Simulation summary

crystal	space group	system	theory	remark	result
tetragonal Cu2FeO4	#141	-	r2SCAN+U	-	orbital-resolved DOS at EF for Cu 3d (eV⁻¹ per Cu atom) 0.35; orbital-resolved DOS at EF for Fe 3d (eV⁻¹ per Fe atom) 0.24; orbital-resolved DOS at EF for O 2p (eV⁻¹ per O atom) 0.37
monoclinic YAg2SbS4	#10	-	HSE06 + SOC	-	Seebeck coefficient S of the undoped material in its most conductive direction at 600 K 412 μV/K; Seebeck coefficient S of the undoped material in its most conductive direction at 900 K 259 μV/K; undoped Seebeck coefficient along the second-best conducting direction at 600 K -482 μV/K; undoped Seebeck coefficient along the second-best conducting direction at 900 K -270 μV/K; Seebeck coefficient S of the undoped material at 600 K along the principal axis of lowest conductivity 34 μV/K; Seebeck coefficient S of the undoped material at 900 K along the principal axis of lowest conductivity 75 μV/K
Fe2InBr6Cl2	P1	-	r2SCAN+U+rVV10	-	conduction-band mass along the layers 6.4 m₀; electron DOS effective mass 9.0 m₀; effective density of states in the conduction band at 300 K 6.7e+20 per cm³; gap to the next-higher conduction band in the same spin channel 0.03 eV; mh* 6.2 m₀; hole mass mh along the layers 4.2 m₀
BaCaZn	C2/m	(010) surface, 8.8 Å film	r2SCAN+SOC	-	vacuum work function 2.47 eV
tetragonal SrRuIrSi2	#119	-	r2SCAN	-	ε1 at 633 nm 3.9; absorptive part ε2 of the complex permittivity for 633 nm light 15
orthorhombic GeCSi6	#35	-	BLYP	doubtful: it includes the strain energy of another functional's geometry	formation energy referenced to the Cmme phases of GeSi3 and CSi3 -74.75 meV atom⁻¹
tetragonal TiCuZn	#129	-	r2SCAN	-	orbital-resolved DOS at EF for Ti 3d (eV⁻¹ per Ti atom) 0.40; orbital-resolved DOS at EF for Cu 3d (eV⁻¹ per Cu atom) 0.060; orbital-resolved DOS at EF for Zn 3d (eV⁻¹ per Zn atom) 0.005
rhombohedral MgGa2TiO6	#146	-	r2SCAN	-	vibrational frequency with the highest IR intensity 474 cm⁻¹; integrated molar absorption coefficient of the strongest IR band 2239 km/mol; IR intensity summed over all modes 9624 km/mol; maximum polar-mode LO frequency ωLO 763 cm⁻¹
K2LiZnBr5	Cmc21	-	r2SCAN+rVV10	-	energy above the convex hull 23 meV atom⁻¹; cohesive energy Ec 3.00 eV atom⁻¹; ρ_calc 3.57 g cm⁻³
orthorhombic zinc germanium nitride(110) slab	-	ZnN termination above Zn, from the bulk band edges	r2SCAN	-	valence band maximum below the vacuum level 6.60 eV
rhombohedral Ca2Zn16Al	#160	-	r2SCAN	-	imaginary part of the dielectric constant due to interband transitions at 3 eV 15; imaginary part of the dielectric constant due to interband transitions at 5 eV 3.7
SrMg3SiN4	I41/a	-	HSE06+D3	-	formation enthalpy -1.21 eV atom⁻¹
monoclinic nitryl fluoride(100) slab	#15	-	r2SCAN+rVV10	-	valence band maximum below the vacuum level 9.16 eV
AgW(PO4)2	C2/m	-	r2SCAN+U	-	⟨q_Bader⟩(Ag) 0.76 e; ⟨q_Bader⟩(W) 3.03 e; ⟨q_Bader⟩(P) 3.89 e; ⟨q_Bader⟩(O) -1.45 e
rhombohedral YbYAl6(BO3)8	#155	-	r2SCAN	-	energy above the convex hull 0.0 meV atom⁻¹; cohesive energy Ec 6.68 eV atom⁻¹; ρ_calc 4.14 g cm⁻³; E_form (SOC) -3.052 eV atom⁻¹
tetragonal La5P4F	#79	-	r2SCAN+rVV10	-	computed bandgap 0.00 eV
tetragonal ordered Hf0.5Ti2.5Mn2	#123	-	r2SCAN	-	D(EF) with spin-orbit interaction 1.05 per eV per atom; cohesive energy per atom with spin-orbit coupling (SOC) 4.28 eV atom⁻¹
monoclinic ordered ScBr0.5Cl1.5	#12	-	HSE06	-	computed Eg^dir 0.86 eV
Na2PdH6	Fm-3m	-	r2SCAN+D3(BJ)	-	lowest ω_opt(Γ) (< 0 if imaginary) 154.2 cm⁻¹; average high-frequency dielectric constant 3.393; direction-averaged n(0) 1.842; linear birefringence (e-ray index minus o-ray index) 0.000
cubic Zn4P6N12S(100) slab	#217	a half layer of P termination above 2 Zn, from the bulk band edges	r2SCAN	-	CBM depth below vacuum 1.92 eV
rhombohedral praseodymium aluminate	#167	-	r2SCAN	-	hole effective mass in the ab plane 2.0 m₀; mh* along c 1.9 m₀
CoSb2-type iridium pernitride	-	-	r2SCAN + SOC	The undoped crystal's own electrons and holes change the coefficient by 10 μV/K or more up to 10¹⁹ per cm³ at 600 K and up to 10²⁰ at 900 K, and the second set's often at heavier doping and lower temperature too. Those values hang on the gap, and on giving electrons and holes the same relaxation time. r2SCAN usually makes a gap too narrow. HSE06 gives these bands a gap of 1.10 eV	undoped electrical conductivity over relaxation time at 300 K 0.00060 ×10¹⁸ per Ω m s; undoped electrical conductivity over relaxation time at 600 K 0.16 ×10¹⁸ per Ω m s; undoped electrical conductivity over relaxation time at 900 K 1.4 ×10¹⁸ per Ω m s
monoclinic CaLaBr4	#15	-	r2SCAN+rVV10	-	unscreened intraband plasma energy 1.75 eV; smallest eigenvalue of the unscreened plasma frequency tensor 0.08 eV; lowest plasmon frequency 1.21 eV; interband absorption edge 0.39 eV; energy width of the transparent range above the plasmon 0.15 eV; solar absorptance at zero transmittance 81 %
cubic TiCrRhAl	#216	-	r2SCAN	-	reflectance trough wavelength 420 nm; reflectance at the dip 49 %